Simulation summary

Formula; Space group; Method; Remark; Ratio of bulk to shear moduli (K/G); Longitudinal elastic wave velocity (vl) [km s⁻¹]; Shear-wave speed cs [km s⁻¹]; Average sound velocity [km s⁻¹]; Debye temp. [K]; κph,min [W/mK]
CoPd₃Ge₄; Pm; DFT (r2SCAN); metallic, and in good metals electrons carry most of the heat; 2.29; 4.83; 2.53; 2.83; 339; 0.89
YRh2B2; I4/mmm; DFT (r2SCAN); metallic, and in good metals electrons carry most of the heat; 1.30; 5.83; 3.59; 3.96; 493; 1.3
Y₈Ni₂S; C2/m; DFT (r2SCAN); metallic, and in good metals electrons carry most of the heat; 1.94; 4.26; 2.35; 2.62; 260; 0.55
Tl₂Sn₂Si₂O₇; P3̄m1; DFT (r2SCAN); -; 2.07; 3.64; 1.98; 2.20; 257; 0.65
As₂TeSe₆; C2/m; r2SCAN+rVV10; metallic, and in good metals electrons carry most of the heat; 2.35; 3.25; 1.70; 1.90; 195; 0.44
Ag₃ZrTe₄; P4̄3m; r2SCAN+rVV10; metallic, and in good metals electrons carry most of the heat; 4.50; 2.04; 0.85; 0.96; 90; 0.21
La₃Co₂Al₃; C2/m; DFT (r2SCAN); metallic, and in good metals electrons carry most of the heat; 2.04; 4.31; 2.34; 2.61; 277; 0.63
ScCo₃Zn₉; C2/m; DFT (r2SCAN); metallic, and in good metals electrons carry most of the heat; 2.31; 4.86; 2.55; 2.85; 353; 0.96
YMg8Pd4; I4/mmm; DFT (r2SCAN); metallic, and in good metals electrons carry most of the heat; 2.32; 4.94; 2.58; 2.89; 323; 0.79
Sr₃Ag₂Ge₄; C2/m; DFT (r2SCAN); metallic, and in good metals electrons carry most of the heat; 1.70; 4.10; 2.35; 2.62; 264; 0.56
LaAuZn; P6̄m2; DFT (r2SCAN); metallic, and in good metals electrons carry most of the heat; 4.28; 3.13; 1.32; 1.49; 155; 0.39
Ca₂ZnP₂; Cmc2₁; DFT (r2SCAN); -; 1.54; 5.91; 3.48; 3.86; 410; 0.91
IOF₃; P2₁2₁2₁; r2SCAN+rVV10; -; 1.29; 2.88; 1.78; 1.96; 237; 0.59
Ca2MgFe(CO3)4; P-1; r2SCAN+U; -; 2.83; 6.92; 3.39; 3.81; 513; 1.6
La₇GeBi₂N₂; I4/mmm; r2SCAN+rVV10; metallic, and in good metals electrons carry most of the heat; 1.94; 3.84; 2.12; 2.37; 233; 0.49
Ba₂Ag₆In; P3̄m1; DFT (r2SCAN); metallic, and in good metals electrons carry most of the heat; 3.55; 2.99; 1.35; 1.53; 156; 0.37
PdPtGa₂; P2₁; DFT (r2SCAN); metallic, and in good metals electrons carry most of the heat; 2.68; 4.49; 2.24; 2.52; 305; 0.83
Sc₂Rh₄ZnIn; R3̄m; DFT (r2SCAN); metallic, and in good metals electrons carry most of the heat; 2.29; 5.38; 2.83; 3.16; 377; 0.98
CdCl2; R-3m; r2SCAN+rVV10; -; 2.04; 3.09; 1.68; 1.88; 192; 0.42
Ba₂ZnGe; P2₁/m; DFT (r2SCAN); metallic, and in good metals electrons carry most of the heat; 1.74; 2.89; 1.65; 1.83; 167; 0.32
Ir3Zn8; C2/m; DFT (r2SCAN); metallic, and in good metals electrons carry most of the heat; 2.57; 4.43; 2.24; 2.51; 313; 0.87
Bi₁₀Te₃; R3̄m; r2SCAN+rVV10; metallic, and in good metals electrons carry most of the heat; 1.81; 2.56; 1.44; 1.61; 146; 0.28
Ti4Co5Al; P4/mmm; DFT (r2SCAN); metallic, and in good metals electrons carry most of the heat; 1.70; 6.66; 3.82; 4.25; 538; 1.4
CrNb₂O₆; P4₂/mnm; r2SCAN+U; -; 2.18; 8.33; 4.44; 4.97; 661; 1.9